Formula; Space group; Theory; Result
IrOs2Si4; I4_1/a, no. 88; r2SCAN meta-GGA; unit-cell volume (28 atoms) 411.3 Å³
F10Tl4Zn3; I4/mmm, no. 139; r2SCAN+rVV10; unit-cell volume (34 atoms) 504.6 Å³